Calculated properties

r2SCAN gives Ru3Hf on amorphous HfO2 (remark: a learned potential made the glass) a work function of the parted electrode of 4.02 eV and a unrelaxed work of separation of 2.82 J/m².
r2SCAN gives largely disordered Y3Ru on amorphous HfO2, with 7 interfacial O atoms per nm² (remark: a learned potential made the glass) a work function of the parted electrode of 3.324 eV.
r2SCAN gives Sr3Ta on amorphous Al2O3 (remark: a learned potential made the glass) a work function of the parted electrode of 2.55 eV.
r2SCAN predicts that crystalline Ta3MoN4 on amorphous ZrO2 with 7 O/nm² between them (remark: a learned potential made the glass) has a work function of the parted electrode of 6.819 eV.
r2SCAN gives largely disordered PtTl on amorphous Al2O3 (remark: a learned potential made the glass) a work function of the parted electrode of 3.926 eV and a unrelaxed work of separation of 0.521 J/m².
r2SCAN gives Pt3Sb on amorphous ZrO2 (remark: a learned potential made the glass) a work function of the parted electrode of 4.710 eV and a unrelaxed work of separation of 0.547 J/m².
r2SCAN gives crystalline VN on amorphous Al2O3, with 2 interfacial O atoms per nm² (remark: a learned potential made the glass) a work function of the parted electrode of 4.752 eV and a unrelaxed work of separation of 2.210 J/m².
r2SCAN predicts that BeCo on amorphous ZrO2 (remark: a learned potential made the glass) has a work function of the parted electrode of 4.265 eV and a unrelaxed work of separation of 3.356 J/m².
r2SCAN gives crystalline TiZrN2 on amorphous HfO2, with 7 interfacial O atoms per nm² (remark: a learned potential made the glass) a work function of the parted electrode of 4.785 eV.